First-principles data

r2SCAN run on Li6Zn3Ge3O4N4F4 [I-4], temperature: 300 finished: κL along the highest-κ direction at 300 K (r2SCAN, BTE) = 20.61 W/m·K, isotropic average of the lattice thermal conductivity tensor at 300 K without isotopic disorder (phonon Boltzmann equation, r2SCAN meta-GGA) = 16.67 W/m·K, four-phonon scattering fraction for heat-carrying modes at 300 K from the Boltzmann transport equation with r2SCAN = 5.1 %, phonon mean free path at which the normalized cumulative κL reaches 0.5 (BTE with r2SCAN, T = 300 K) = 85.6 nm, lattice thermal conductivity along the a axis at 300 K from the Boltzmann transport equation with r2SCAN = 20.61 W/m·K, lattice thermal conductivity along the b axis at 300 K (BTE, r2SCAN) = 20.61 W/m·K
r2SCAN run on half-Heusler ZrPtSn finished: κL along the highest-κ direction at 300 K (r2SCAN, BTE) = 16.51 W/m·K
r2SCAN run on monoclinic GeSi [P2₁] finished: κL along the highest-κ direction at 300 K (r2SCAN, BTE) = 34.69 W/m·K, increase in κL from natural abundance to isotopically pure at 300 K in r2SCAN = 8.4 %
r2SCAN run on triclinic Cu₂ZnGeTeS₃ [P1], temperature: 300 finished: κL along the highest-κ direction at 300 K (r2SCAN, BTE) = 6.66 W/m·K, isotropic average of the lattice thermal conductivity tensor at 300 K without isotopic disorder (phonon Boltzmann equation, r2SCAN meta-GGA) = 6.46 W/m·K, four-phonon scattering fraction for heat-carrying modes at 300 K from the Boltzmann transport equation with r2SCAN = 11.9 %, phonon mean free path at which the normalized cumulative κL reaches 0.5 (BTE with r2SCAN, T = 300 K) = 132.9 nm, lattice thermal conductivity along the a axis at 300 K from the Boltzmann transport equation with r2SCAN = 6.17 W/m·K, lattice thermal conductivity along the b axis at 300 K (BTE, r2SCAN) = 6.44 W/m·K
r2SCAN+rVV10 run on monoclinic Cs₂BeGeTe₄ [C2/c] finished: κL along the highest-κ direction at 300 K (r2SCAN, BTE) = 0.66 W/m·K
r2SCAN run on orthorhombic BeSiP₂ [Pmc2₁], temperature: 300 finished: κL along the highest-κ direction at 300 K (r2SCAN, BTE) = 136.19 W/m·K, isotropic average of the lattice thermal conductivity tensor at 300 K without isotopic disorder (phonon Boltzmann equation, r2SCAN meta-GGA) = 113.04 W/m·K, four-phonon scattering fraction for heat-carrying modes at 300 K from the Boltzmann transport equation with r2SCAN = 5.1 %, phonon mean free path at which the normalized cumulative κL reaches 0.5 (BTE with r2SCAN, T = 300 K) = 292.8 nm, lattice thermal conductivity along the a axis at 300 K from the Boltzmann transport equation with r2SCAN = 136.19 W/m·K, lattice thermal conductivity along the b axis at 300 K (BTE, r2SCAN) = 98.15 W/m·K
r2SCAN+rVV10 run on chalcopyrite CdSnP₂, temperature: 300 finished: κL along the highest-κ direction at 300 K (r2SCAN, BTE) = 16.89 W/m·K, isotropic average of the lattice thermal conductivity tensor at 300 K without isotopic disorder (phonon Boltzmann equation, r2SCAN meta-GGA) = 17.53 W/m·K, r2SCAN+rVV10 four-phonon scattering fraction for heat-carrying modes at 300 K = 18.5 %, phonon mean free path at which the normalized cumulative κL reaches 0.5 (BTE with r2SCAN, T = 300 K) = 320.7 nm, lattice thermal conductivity along the a axis at 300 K from the Boltzmann transport equation with r2SCAN = 16.71 W/m·K, lattice thermal conductivity along the b axis at 300 K (BTE, r2SCAN) = 16.71 W/m·K [observed: thermal conductivity = 14 W/(m K) (chalcopyrite, 300 K)]
r2SCAN run on Ga2GeS [I-42d] finished: κL along the highest-κ direction at 300 K (r2SCAN, BTE) = 9.41 W/m·K